DFT results

CdI2-type magnesium iodide | r²SCAN+rVV10 and r²SCAN | electron polaron coupling constant α: 1.62 | polaron binding energy for electrons: 51 meV | polaron mass for electrons: 0.69 m_e | α<sub>h</sub>: 2.71 | binding energy of the hole polaron: 86 meV
YPSe<sub>4</sub> (space group P-1, no. 2) | r²SCAN+rVV10 and r²SCAN | electron polaron coupling constant α: 1.00 | polaron binding energy for electrons: 25 meV | polaron mass for electrons: 0.83 m_e | mean polar LO phonon energy: 25 meV